First-principles data

Task: estimate the DFT (r2SCAN) result for tetragonal Cs8AlO4 (I-42m) (remark: the magnetic order is undecided).
Answer: magnetic moment per formula unit 0.69 μB

Task: estimate the r²SCAN+rVV10 result for defect chalcopyrite HgIn2Te4 (I-4).
Answer: net moment per formula unit 0.00 μB